First-principles data

When GdIn3 (#221) is calculated with vdW-DF-cx, the ΔE_f is -0.49 eV atom⁻¹.
We ran DFT (r2SCAN) on ThCo2 (#131) and found that its cell volume per atom is 18.5 A^3/atom.
When CaY2GaO (#123) is calculated with r2SCAN-L, the average DOS within approximately ±0.2 eV of the Fermi level is 0.405 states/eV per atom.
When a Tl-on-Sn substitution in SnGaF5 (#15) (1 in 4) is calculated with DFT (PBEsol), the avg. dopant–NN distance (4 neighbors) is 2.623 Å and the lattice volume change on a per-atom basis is 0.158 %.